Calculated properties

We ran r2SCAN meta-GGA on tetragonal Gd2IrAu3Ga4 [P-4m2] and found that its unit cell volume is 191.3 Å³ and its number of formula units Z is 1. We ran r2SCAN meta-GGA on hexagonal Ba3SnN [P6_3/mmc] and found that its unit cell volume is 346.3 Å³ and its number of atoms in the cell is 10. We ran MACE-MPA-0 (machine-learned potential) on orthorhombic La3Sc [Imm2] and found that its unit cell volume is 270.2 Å³ and its number of atoms in the cell is 8. We ran r2SCAN meta-GGA on monoclinic aluminium sulfide [C2/m] and found that its unit cell volume (20 atoms) is 360.0 Å³. We ran DFT (PBEsol) on monoclinic Zr2Ta2NbCo [C2/m] and found that its unit cell volume (12 atoms) is 217.6 Å³. When cubic Li8PoTe3 [Pm-3m] is calculated with DFT (PBEsol), the unit cell volume (Z = 1) is 273.8 Å³. When orthorhombic HgPdTe [Pnma] is calculated with r2SCAN meta-GGA, the unit cell volume (Z = 4) is 301.4 Å³. When BaCd2O3 [P-3m1] is calculated with DFT (PBEsol), the unit cell volume (Z = 1) is 91.12 Å³. We ran r2SCAN meta-GGA on SmIr2P2 [P4/nmm] and found that its unit cell volume (Z = 2) is 163.4 Å³ and its volume per atom is 16.34 Å³. When orthorhombic YPtGa4 [Cmcm] is calculated with r2SCAN meta-GGA, the unit cell volume (Z = 4) is 435.2 Å³ and the volume per atom is 18.14 Å³. We ran DFT-LDA on monoclinic nickel monoboride [P2_1/m] and found that its unit cell volume is 30.64 Å³ and its number of atoms in the cell is 4. We ran SevenNet-0 (machine-learned potential) on Ti2AlGaO6 [R3] and found that its unit cell volume (hexagonal axes, 30 atoms) is 307.5 Å³ and its volume per atom is 10.25 Å³.